DFT results

According to PET-OMAD-S (machine-learned potential), LaPdPb2 (P4/mmm, no. 123) (remark: doubtful: the cell and its end members may not have kept one structure) has a ΔH_mix relative to LaPb3 (Pm-3m) and LaPd3 (Pm-3m) of 24.56 meV atom⁻¹.